Crystal  Space group  Functional  Remark  Result
double half-Heusler Ti2Ni2InSb  -  r2SCAN + spin-orbit coupling  The undoped crystal's own electrons and holes change the coefficient by 10 μV/K or more up to 10¹⁹ per cm³ at 600 K and up to 10²⁰ at 900 K, and the second set's often at heavier doping and lower temperature too. Those values, of which some even have their sign reversed, hang on the gap, and on giving electrons and holes the same relaxation time. HSE06 gives these bands a gap of 0.60 eV  thermopower of the undoped material at room temperature assuming DOS-proportional scattering -660 uV/K; thermopower of the undoped material at 600 K assuming DOS-proportional scattering -362 uV/K; thermopower of the undoped material at 900 K assuming DOS-proportional scattering -267 uV/K
Sr2Ag2ZrS5  C2/m  r2SCAN + spin-orbit coupling  The undoped crystal's own electrons and holes change the coefficient by 10 μV/K or more up to 10¹⁸ per cm³ at 600 K and up to 10¹⁹ at 900 K, and the second set's often at heavier doping and lower temperature too. Those values, of which some even have their sign reversed, hang on the gap, and on giving electrons and holes the same relaxation time. r2SCAN usually makes a gap too narrow. HSE06 gives these bands a gap of 1.16 eV  thermopower of the undoped material at room temperature assuming DOS-proportional scattering 43 uV/K; thermopower of the undoped material at 900 K assuming DOS-proportional scattering -92 uV/K
CuGaSe2 (CGSe)  P3m1  r2SCAN + spin-orbit coupling  The undoped crystal's own electrons and holes change the coefficient by 10 μV/K or more up to 10²⁰ per cm³ at 300 K, up to 10²¹ at 600 K and up to 10²¹ at 900 K, and the second set's often at heavier doping and lower temperature too. Those values, of which some even have their sign reversed, hang on the overlap, and on giving electrons and holes the same relaxation time. r2SCAN can close a real gap. HSE06 gives these bands no gap  thermopower of the undoped material at room temperature assuming DOS-proportional scattering -65 uV/K; thermopower of the undoped material at 600 K assuming DOS-proportional scattering -85 uV/K; thermopower of the undoped material at 900 K assuming DOS-proportional scattering -68 uV/K
covellite CuS  P63/mmc  r2SCAN + spin-orbit coupling  The undoped crystal's own electrons and holes change the coefficient by 10 μV/K or more up to 10²¹ per cm³ at 300 K, up to 10²¹ at 600 K and up to 10²¹ at 900 K, and the second set's often at heavier doping and lower temperature too. Those values hang on the overlap, and on giving electrons and holes the same relaxation time. r2SCAN can close a real gap. HSE06 gives these bands no gap  thermopower of the undoped material at room temperature assuming DOS-proportional scattering 2 uV/K; thermopower of the undoped material at 600 K assuming DOS-proportional scattering 3 uV/K; thermopower of the undoped material at 900 K assuming DOS-proportional scattering 5 uV/K
AgPdRhO4  Imma  r2SCAN + spin-orbit coupling  The undoped crystal's own electrons and holes change the coefficient by 10 μV/K or more up to 10¹⁸ per cm³ at 300 K, up to 10²⁰ at 600 K and up to 10²¹ at 900 K, and the second set's often at heavier doping and lower temperature too. Those values, of which some even have their sign reversed, hang on the gap, and on giving electrons and holes the same relaxation time. r2SCAN usually makes a gap too narrow. HSE06 gives these bands a gap of 1.21 eV  thermopower of the undoped material at room temperature assuming DOS-proportional scattering -444 uV/K; thermopower of the undoped material at 600 K assuming DOS-proportional scattering -229 uV/K; thermopower of the undoped material at 900 K assuming DOS-proportional scattering -160 uV/K
HfZrTiNi3PdAs4  Pm  HSE06 + spin-orbit coupling  -  thermopower of the undoped material at room temperature assuming DOS-proportional scattering 11 uV/K; thermopower of the undoped material at 600 K assuming DOS-proportional scattering 15 uV/K; thermopower of the undoped material at 900 K assuming DOS-proportional scattering 18 uV/K
LuBiO4  P2/c  r2SCAN + spin-orbit coupling  The undoped crystal's own electrons and holes change the coefficient by 10 μV/K or more up to 10¹⁹ per cm³ at 900 K, and the second set's often at heavier doping and lower temperature too. Those values, of which some even have their sign reversed, hang on the gap, and on giving electrons and holes the same relaxation time. r2SCAN usually makes a gap too narrow. HSE06 gives these bands a gap of 2.06 eV  thermopower of the undoped material at 600 K assuming DOS-proportional scattering -743 uV/K; thermopower of the undoped material at 900 K assuming DOS-proportional scattering -478 uV/K
wurtzite indium monoantimonide  -  r2SCAN + spin-orbit coupling  The undoped crystal's own electrons and holes change the coefficient by 10 μV/K or more up to 10¹⁹ per cm³ at 300 K, up to 10¹⁹ at 600 K and up to 10¹⁹ at 900 K, and the second set's often at heavier doping and lower temperature too. Those values, of which some even have their sign reversed, hang on the gap, and on giving electrons and holes the same relaxation time. r2SCAN can close a real gap. HSE06 gives these bands a gap of 0.12 eV  thermopower of the undoped material at room temperature assuming DOS-proportional scattering -67 uV/K; thermopower of the undoped material at 600 K assuming DOS-proportional scattering -43 uV/K; thermopower of the undoped material at 900 K assuming DOS-proportional scattering -30 uV/K
BaYCuSeS2  Cmcm  HSE06 + spin-orbit coupling  -  thermopower of the undoped material at 900 K assuming DOS-proportional scattering -764 uV/K
Ga2Te3 (gallium sesquitelluride)  Cc  r2SCAN + spin-orbit coupling  The undoped crystal's own electrons and holes change the coefficient by 10 μV/K or more up to 10¹⁸ per cm³ at 900 K, and the second set's often at heavier doping and lower temperature too. Those values hang on the gap, and on giving electrons and holes the same relaxation time. r2SCAN usually makes a gap too narrow. HSE06 gives these bands a gap of 1.15 eV  thermopower of the undoped material at 600 K assuming DOS-proportional scattering 220 uV/K; thermopower of the undoped material at 900 K assuming DOS-proportional scattering 126 uV/K
Ca3P4  Fdd2  HSE06 + spin-orbit coupling  -  thermopower of the undoped material at 900 K assuming DOS-proportional scattering -676 uV/K
BiSbS3  Pnma  r2SCAN + spin-orbit coupling  The undoped crystal's own electrons and holes change the coefficient by 10 μV/K or more up to 10¹⁸ per cm³ at 900 K, and the second set's often at heavier doping and lower temperature too. Those values hang on the gap, and on giving electrons and holes the same relaxation time. r2SCAN usually makes a gap too narrow. HSE06 gives these bands a gap of 1.39 eV  thermopower of the undoped material at 600 K assuming DOS-proportional scattering -870 uV/K; thermopower of the undoped material at 900 K assuming DOS-proportional scattering -584 uV/K
GaSb (gallium(III) antimonide)  -  HSE06 + spin-orbit coupling  -  thermopower of the undoped material at 600 K assuming DOS-proportional scattering -544 uV/K; thermopower of the undoped material at 900 K assuming DOS-proportional scattering -354 uV/K
La2HfN2Se2  I4/mmm  r2SCAN + spin-orbit coupling  The undoped crystal's own electrons and holes change the coefficient by 10 μV/K or more up to 10¹⁸ per cm³ at 900 K, and the second set's often at heavier doping and lower temperature too. Those values hang on the gap, and on giving electrons and holes the same relaxation time. r2SCAN usually makes a gap too narrow. HSE06 gives these bands a gap of 1.59 eV  thermopower of the undoped material at 600 K assuming DOS-proportional scattering 226 uV/K; thermopower of the undoped material at 900 K assuming DOS-proportional scattering 111 uV/K
fibrous red P  P-1  r2SCAN + spin-orbit coupling  -  thermopower of the undoped material at 900 K assuming DOS-proportional scattering 302 uV/K
Cu2Te2Se5  C2/m  r2SCAN + spin-orbit coupling  The undoped crystal's own electrons and holes change the coefficient by 10 μV/K or more up to 10²¹ per cm³ at 300 K, up to 10²¹ at 600 K and up to 10²¹ at 900 K, and the second set's often at heavier doping and lower temperature too. Those values hang on the overlap, and on giving electrons and holes the same relaxation time. r2SCAN can close a real gap  thermopower of the undoped material at room temperature assuming DOS-proportional scattering 3 uV/K; thermopower of the undoped material at 600 K assuming DOS-proportional scattering 8 uV/K; thermopower of the undoped material at 900 K assuming DOS-proportional scattering 3 uV/K
Li3DySb2  P-3m1  r2SCAN + spin-orbit coupling  The undoped crystal's own electrons and holes change the coefficient by 10 μV/K or more up to 10¹⁹ per cm³ at 300 K, up to 10²⁰ at 600 K and up to 10²⁰ at 900 K, and the second set's often at heavier doping and lower temperature too. Those values, of which some even have their sign reversed, hang on the overlap, and on giving electrons and holes the same relaxation time. r2SCAN can close a real gap. In the DFT code and without spin-orbit coupling, HSE06 gives these bands a gap of 0.12 eV  thermopower of the undoped material at room temperature assuming DOS-proportional scattering 62 uV/K; thermopower of the undoped material at 600 K assuming DOS-proportional scattering 57 uV/K; thermopower of the undoped material at 900 K assuming DOS-proportional scattering 52 uV/K
CuSnSbSe3  P21/m  r2SCAN + spin-orbit coupling  The undoped crystal's own electrons and holes change the coefficient by 10 μV/K or more up to 10¹⁹ per cm³ at 600 K and up to 10²⁰ at 900 K, and the second set's often at heavier doping and lower temperature too. Those values, of which some even have their sign reversed, hang on the gap, and on giving electrons and holes the same relaxation time. r2SCAN usually makes a gap too narrow. HSE06 gives these bands a gap of 0.66 eV  thermopower of the undoped material at room temperature assuming DOS-proportional scattering 97 uV/K; thermopower of the undoped material at 600 K assuming DOS-proportional scattering 102 uV/K; thermopower of the undoped material at 900 K assuming DOS-proportional scattering 67 uV/K
Nb3TeCl7  P-3m1  r2SCAN + spin-orbit coupling  The undoped crystal's own electrons and holes change the coefficient by 10 μV/K or more up to 10¹⁸ per cm³ at 600 K and up to 10²⁰ at 900 K, and the second set's often at heavier doping and lower temperature too. Those values, of which some even have their sign reversed, hang on the gap, and on giving electrons and holes the same relaxation time. r2SCAN usually makes a gap too narrow. HSE06 gives these bands a gap of 1.57 eV; The holes are so heavy that they may hop rather than move in bands, which the calculation assumes  thermopower of the undoped material at 900 K assuming DOS-proportional scattering -207 uV/K
Cu2In2SiS6  Cc  r2SCAN + spin-orbit coupling  The undoped crystal's own electrons and holes change the coefficient by 10 μV/K or more up to 10¹⁸ per cm³ at 600 K and up to 10¹⁹ at 900 K, and the second set's often at heavier doping and lower temperature too. Those values, of which some even have their sign reversed, hang on the gap, and on giving electrons and holes the same relaxation time. r2SCAN usually makes a gap too narrow. HSE06 gives these bands a gap of 1.69 eV  thermopower of the undoped material at 600 K assuming DOS-proportional scattering -626 uV/K; thermopower of the undoped material at 900 K assuming DOS-proportional scattering -400 uV/K
Sr3InP3  Pnma  r2SCAN + spin-orbit coupling  The undoped crystal's own electrons and holes change the coefficient by 10 μV/K or more up to 10¹⁸ per cm³ at 900 K, and the second set's often at heavier doping and lower temperature too. Those values hang on the gap, and on giving electrons and holes the same relaxation time. r2SCAN usually makes a gap too narrow. HSE06 gives these bands a gap of 1.42 eV  thermopower of the undoped material at 600 K assuming DOS-proportional scattering -664 uV/K; thermopower of the undoped material at 900 K assuming DOS-proportional scattering -557 uV/K
ordered SnSe0.5S1.5  Cm  HSE06 + spin-orbit coupling  -  thermopower of the undoped material at 900 K assuming DOS-proportional scattering -820 uV/K
LaAlGe (lanthanum aluminum germanide)  I41md  HSE06 + spin-orbit coupling  -  thermopower of the undoped material at room temperature assuming DOS-proportional scattering 24 uV/K; thermopower of the undoped material at 600 K assuming DOS-proportional scattering 22 uV/K; thermopower of the undoped material at 900 K assuming DOS-proportional scattering 19 uV/K
chalcopyrite ZnSnP2  I-42d  HSE06 + spin-orbit coupling  -  thermopower of the undoped material at 900 K assuming DOS-proportional scattering -874 uV/K